compound  symmetry  functional  remark  magnetic moment [μB/formula unit]
Nb3Si2B2  Immm, No. 71  r2SCAN meta-GGA  -  0.00
cesium tantalum arsenide (CsTaAs2)  I-42d, No. 122  r²SCAN+rVV10  -  0.00
CuHgF8  P-1  r2SCAN meta-GGA  the magnetic order is undecided  1.0
α-Mn3O4  -  r²SCAN+U  -  0.00
cerium oxide (CeO)  R3m, No. 160  PBE+D3(BJ)  not the ground state  0.19
calcium magnesium sulfide (CaMg2S3)  P-3m1, No. 164  r²SCAN+rVV10  -  0.00
SrMnTaO5  C2/c  r²SCAN+U  -  0.00
NaB13C2  Imma  r2SCAN meta-GGA  -  0.00
titanium vanadium oxide (TiV3O8)  Cmmm, No. 65  DFT (PBEsol)  another spin order may be lower  3.00
sodium indium aluminum fluoride (NaIn2AlF6)  Fm-3m, No. 225  DFT (PBE)  -  0.00
lithium technetium oxide (Li2TcO3)  C2/m, No. 12  r2SCAN meta-GGA  -  0.00
LaPt2Au3 intermetallic  Imm2, No. 44  DFT-LDA  -  0.00
Fe6CrMo2Mn3 intermetallic  Immm, No. 71  DFT (PBEsol)  another spin order may be lower  14.72
lithium lanthanum cadmium arsenide (LiLaCdAs2)  P-3m1, No. 164  r2SCAN meta-GGA  -  0.00
NiCo4Pd intermetallic  P2/m, No. 10  PBEsol+SOC  another spin order may be lower  7.64
Rb4N5S2(N3)  Pmm2, No. 25  r²SCAN+rVV10  -  0.00
SbB3O6  C2, No. 5  r2SCAN meta-GGA  -  0.00
potassium manganese aluminum oxide (KMnAlO4)  P2/m, No. 10  r²SCAN+U  -  0.00
TaCo2Al  Fm-3m  r2SCAN meta-GGA  -  2.0
MnCoB8  P2/m  DFT (PBEsol)  -  0.80
manganese cobalt germanide (Mn2Co3Ge)  P6_3/mmc, No. 194  HSE06 hybrid DFT  -  13.14
manganese iron selenide (MnFeSe2)  P-4m2, No. 115  r2SCAN meta-GGA  other calculations of this phase find no net moment  3.98
barium calcium bromide (BaCa2Br6)  I-42m, No. 121  r²SCAN+rVV10  -  0.00
rock-salt BaTe  -  r²SCAN+rVV10  -  0.00
strontium calcium oxide (Sr2CaO3)  P-3m1, No. 164  r²SCAN+rVV10  -  0.00
Ge2SeS  Pmc2_1, No. 26  r²SCAN+D4  -  0.00
calcium scandium telluride (Ca2ScTe3)  P6_3/mcm, No. 193  DFT (PBE)  -  0.00
LaPd5 intermetallic  P6/mmm, No. 191  r2SCAN meta-GGA  -  0.00
thorium rhenium silicide (ThReSi)  I4_1md, No. 109  r2SCAN meta-GGA  -  0.00
ScOF  Pmmn, No. 59  r²SCAN+rVV10  -  0.00
PdSCl  C2/m, No. 12  rev-vdW-DF2  -  0.00
Li2LuYFe2H12  F-43m  r2SCAN meta-GGA  -  0.00